First-principles data

Crystal  Symmetry  Functional  Remark  Result
Ba2AlGe2  C2/m  r2SCAN  -  unit cell volume 624.0 Å³; number of formula units Z 4; volume per atom 31.20 Å³
Rb2SiGeH6  Pm  PBEsol+D3  -  unit cell volume 169.7 Å³; number of atoms in the cell 10
Hf3ZrO8  P-1  r2SCAN  -  unit cell volume 278.4 Å³; number of formula units Z 2
Co2FeGa  Fm-3m  optB88-vdW  -  unit cell volume 186.2 Å³; number of atoms in the cell 16
K2Sn2S5  C2/c  LDA  -  unit cell volume (Z = 4) 894.2 Å³
TiNi2Te3  P21/m  BEEF-vdW  -  unit cell volume 284.9 Å³; number of atoms in the cell 12; volume per atom 23.74 Å³
BaTiSb2  I4/mmm  PBE  -  unit cell volume 500.5 Å³; number of atoms in the cell 16
Ge2Si  Fm-3m  PET-OMat-S (machine-learned potential)  -  unit cell volume 233.3 Å³; number of atoms in the cell 12
La2MgAl  Fm-3m  r2SCAN  -  unit cell volume (16 atoms) 467.8 Å³; volume per atom 29.24 Å³
Ca3Zn3BiAs2H3  R3  PET-OMat-S (machine-learned potential)  -  unit cell volume (hexagonal axes) 672.3 Å³; number of atoms in the cell 36
Li2AgP  C2/c  r2SCAN+rVV10  -  unit cell volume (Z = 4) 282.6 Å³
Ca2Al7GaO14  P1  PBE  -  unit cell volume 310.3 Å³; number of formula units Z 1; volume per atom 12.93 Å³
Mg3Cd2BeZn2S8  Cmm2  PBEsol  -  unit cell volume 670.9 Å³; number of formula units Z 2; volume per atom 20.96 Å³
ZnYAlSeTe3  P1  MACE-MPA-0 (machine-learned potential)  -  unit cell volume (7 atoms) 220.4 Å³; volume per atom 31.49 Å³
tetragonal PdO  -  HSE06  -  unit cell volume 49.48 Å³; number of atoms in the cell 4; volume per atom 12.37 Å³
Al3Si2N3O4  I-4m2  PBEsol  -  unit cell volume (24 atoms) 213.2 Å³
Mg4GeSi  R-3m  r2SCAN+rVV10  -  unit cell volume (hexagonal axes) 380.3 Å³; number of formula units Z 3
monoclinic HfO2  P21/c  PET-OMat-S (machine-learned potential)  -  unit cell volume 140.0 Å³; number of formula units Z 4
Al2PAs  P3m1  GFN1-xTB (tight binding)  -  unit cell volume (8 atoms) 171.9 Å³
La4MnFeO8  Cmmm  PBE+U  -  unit cell volume (Z = 2) 406.3 Å³
barite-type KClO4  -  HSE06  -  unit cell volume (Z = 4) 380.2 Å³; volume per atom 15.84 Å³
Cs2NaTaTe4  I-42m  r2SCAN+rVV10  -  unit cell volume 651.2 Å³; number of atoms in the cell 16; volume per atom 40.70 Å³
Zn4O(AsO4)2  P21/c  r2SCAN+rVV10  -  unit cell volume (Z = 4) 706.2 Å³
SrCaGa4  P6/mmm  r2SCAN  -  unit cell volume (6 atoms) 145.6 Å³; volume per atom 24.27 Å³
Cu2CdMnCl6  R3  MACE-MPA-0 (machine-learned potential)  doubtful: it relaxed to a cell whose proportions differ from the given one's by over 8%  unit cell volume (hexagonal axes) 829.7 Å³; number of formula units Z 3; volume per atom 27.66 Å³
LuAlSi  Cmcm  optB86b-vdW  -  unit cell volume (Z = 4) 220.3 Å³
CaInAlCl4F2  C2  r2SCAN+rVV10  -  unit cell volume 428.5 Å³; number of formula units Z 2
Rb2CuSbCl6  Fm-3m  r2SCAN  -  unit cell volume 1086 Å³; number of atoms in the cell 40; volume per atom 27.16 Å³
AuGeAs2  C2/m  r2SCAN-L  -  unit cell volume 165.4 Å³; number of formula units Z 2
Y2Mg3Rh8Bi3  Pm-3m  r2SCAN  -  unit cell volume (Z = 1) 280.2 Å³; volume per atom 17.51 Å³
Mg3W5Ag2  Pmma  r2SCAN  -  unit cell volume (80 atoms) 1352 Å³; volume per atom 16.90 Å³
PbMgSSe  P3m1  PET-MAD-S 1.6 (machine-learned potential)  -  unit cell volume (4 atoms) 94.66 Å³